| formula | space group | method | result |
|---|---|---|---|
| dihafnium silicide | I4/mcm, no. 140 | DFT (LDA) | unit cell volume 213.0 Å³; number of atoms in the cell 12; volume per atom 17.75 Å³ |
| Pd2PtTe6 | R-3, no. 148 | DFT (LDA) | conventional cell volume (hexagonal axes, 27 atoms) 638.8 Å³ |
| stannite copper cadmium germanium selenide | - | DFT (LDA) | volume of the unit cell (16 atoms) 356.5 Å³; volume per atom 22.28 Å³ |
| B2 titanium aluminide | - | AM05 | volume of the unit cell (2 atoms) 31.54 Å³; volume per atom 15.77 Å³ |
| TiNb4C2N3 | R-3m, no. 166 | DFT (PBEsol) | unit-cell volume (hexagonal axes) 317.4 Å³; number of atoms in the cell 30 |
| KRbAl2Ge2O8 | P3, no. 143 | DFT (r2SCAN) | cell volume V 221.5 Å³; number of formula units Z 1 |
| KSi2P3 | P-4m2 | DFT (r2SCAN) | unit cell volume 127.4 Å³; number of formula units Z 1 |
| CsMgAs | P4/nmm, no. 129 | r2SCAN+rVV10 | unit cell volume (Z = 2) 181.2 Å³; volume per atom 30.20 Å³ |
| CuVSSe | Pmm2, no. 25 | DFT (LDA) | cell volume (4 atoms) 75.80 Å³; volume per atom 18.95 Å³ |
| CdRhNiSn | F-43m, no. 216 | rMS-RPBEl | unit cell volume (Z = 4) 253.2 Å³ |
| Sr2HfO4 | P42/ncm, no. 138 | DFT (r2SCAN) | volume of the unit cell (Z = 4) 426.2 Å³; volume per atom 15.22 Å³ |
| Pt2Ni2AgRu3 | Pmm2 | DFT (r2SCAN) | volume of the unit cell (Z = 1) 109.3 Å³; volume per atom 13.66 Å³ |
| neodymium scandate | Pnma, no. 62 | MS2 | unit cell volume 257.0 Å³; number of formula units Z 4 |
| Mg2YNbO6 | R3, no. 146 | SevenNet-0 (machine-learned potential) | cell volume V (hexagonal axes) 362.9 Å³; number of formula units Z 3 |
| Er2RuIr | P4/mmm, no. 123 | DFT (r2SCAN) | unit cell volume 75.60 Å³; number of atoms in the cell 4 |
| β-Ni3Sb | Fm-3m | DFT (PBE) | volume of the conventional unit cell (16 atoms) 208.9 Å³ |